Simulation summary

DFT-r2SCAN gives AgAlSSe [Cc] a CBM effective mass of 0.21 m_e.